We ran DFT-r2SCAN on the yttrium nickel arsenide Y2NiAs2 (space group P63/mmc) and found that its DOS(EF) is 0.24 per eV per atom.

We ran DFT-r2SCAN on intermetallic CaNiZn (space group P63/mmc) and found that its DOS(EF) is 0.49 per eV per atom.

When intermetallic Ta2MoCo9 (space group P4/mmm) is calculated with DFT-r2SCAN, the DOS(EF) is 0.48 per eV per atom.

When the strontium tungsten sulfide SrW6S8 (space group R-3) is calculated with DFT-r2SCAN, the DOS(EF) is 0.60 per eV per atom.

When intermetallic Mg2Rh4Ga3 (space group C2/m) is calculated with DFT-r2SCAN, the DOS(EF) is 0.29 per eV per atom.

When intermetallic Ta5W4Mo (space group P4/mmm) is calculated with DFT-r2SCAN, the DOS(EF) is 0.74 per eV per atom.

When Nb2RhGa (space group Pmmm) is calculated with DFT-r2SCAN, the DOS(EF) is 0.56 per eV per atom.

We ran DFT-r2SCAN on Sc4IrPt2 (space group R-3m) and found that its DOS(EF) is 0.37 per eV per atom.

We ran DFT-r2SCAN on Cu3Nb(PO4)4 (space group Pm) and found that its DOS(EF) is 0.071 per eV per atom.

When OsCl4F2 (space group P-1) is calculated with r2SCAN+rVV10, the DOS(EF) is 0.35 per eV per atom.

When La3As2Se (space group Immm) is calculated with r2SCAN+rVV10, the DOS(EF) is 0.31 per eV per atom.

When Y3Rh2Ge2 (space group Pbcm) is calculated with DFT-r2SCAN, the DOS(EF) is 0.58 per eV per atom.

When intermetallic La5Rh3In2 (space group I213) is calculated with DFT-r2SCAN, the DOS(EF) is 1.06 per eV per atom.

When the niobium platinum germanide NbPtGe (space group P-62m) is calculated with DFT-r2SCAN, the DOS(EF) is 0.31 per eV per atom.

When Ca6Pd5 (space group Immm) is calculated with DFT-r2SCAN, the DOS(EF) is 0.36 per eV per atom.

We ran DFT-r2SCAN on intermetallic Sc6Pd5Pt (space group Immm) and found that its DOS(EF) is 0.58 per eV per atom.

We ran DFT-r2SCAN on the lanthanum nickel palladium phosphide La2Ni4PdP3 (space group P-4m2) and found that its DOS(EF) is 0.65 per eV per atom.

When Hf8Pd3In (space group P4/mmm) is calculated with DFT-r2SCAN, the DOS(EF) is 0.66 per eV per atom.

We ran DFT-r2SCAN on the molybdenum boride MoB3 (space group R-3m) and found that its DOS(EF) is 0.11 per eV per atom.

We ran DFT-r2SCAN on Gd2Zn17 (space group P63/mmc) and found that its DOS(EF) is 0.22 per eV per atom.

When intermetallic MgPt2Al (space group Fm-3m) is calculated with DFT-r2SCAN, the DOS(EF) is 0.37 per eV per atom.

We ran DFT-r2SCAN on FeCuSb6 (space group C2/m) and found that its DOS(EF) is 0.34 per eV per atom.

When Ra3Bi2MgO9 (space group P-3m1) is calculated with DFT-r2SCAN, the DOS(EF) is 0.037 per eV per atom.

When intermetallic Sc2PdAl8 (space group P4/mmm) is calculated with DFT-r2SCAN, the DOS(EF) is 0.29 per eV per atom.